DFT results

According to DFT (r2SCAN), α-V2Mg2O7 has a volume of the conventional unit cell of 514.6 Å³ and a number of atoms in the cell of 44.